DFT results

[r²SCAN+U] NaCeIn₂Cl₆ (C2/m): volume magnetization μ_0M = 0.038 T